First-principles data

Hg2SnSiAs4 (Aem2, no. 39) by DFT (PBEsol) → volume per atom 26 Å3/atom